crystal  space group  case  method  remark  result  lab value
BaCuO2  P4/mmm  -  r2SCAN+U  -  magnetic moment per atom 0.00 Bohr magnetons per atom  -
AlMo4Te4Se4  F-43m  -  r2SCAN  -  electron density-of-states effective mass 5.3 m_e; effective DOS N_c (T = 300 K) 3.1e+20 cm⁻³; ΔE to next CB (same spin) 0.84 eV; energy offset to the CBM of the other spin channel 0.82 eV; effective mass (holes) 5.6 m_e; valence band DOS mass 6.0 m_e  -
Pm-3m RbGeI3(100) covered by Fm-3m TiN(100)  -  -  r2SCAN+rVV10  -  minimum atom–atom distance between film and substrate 2.74 Å  -
KTaO3  Pm-3m  -  AM05  -  C33 447 GPa; C44 99.9 GPa; C66 99.9 GPa  C44 = 107.1 GPa
Mg6PdSn  P4/mmm  -  r2SCAN  -  bare conduction-electron plasma energy E_p 6.04 eV; minimum unscreened plasma energy over polarizations 5.81 eV; energy of the lowest-lying plasmon 12.83 eV; negative of the ratio of the real to the imaginary part of the permittivity at 633 nm 0.91; solar-weighted absorptance of an optically thick sample 25 %; visible light transmission (VLT) through a 10 nm film 20 %  -
TaV2Au2  I4/mmm  -  r2SCAN + spin-orbit coupling  -  magnetocrystalline anisotropy K 1.81 MJ/m³; magnetocrystalline anisotropy (MCA) 0.46 meV per magnetic atom  -
CuSCN  P63mc  point defect As(S)  r2SCAN with HSE06 band edges  further charges may be stable  zero-phonon line energy E_ZPL for capture of an electron by the defect with charge 0 1.92 eV; reorganization energy for electron capture by the q = 0 defect 0.14 eV; PL peak position for radiative electron capture by the 0 charge state 1.78 eV; emission linewidth at 300 K for electron capture by the 0 charge state 0.20 eV  -
Ag2Sn3Se8  C2/m  119Sn Mössbauer spectroscopy  r2SCAN+rVV10  -  average isomer shift relative to CaSnO3 or SnO2 1.48 mm/s  -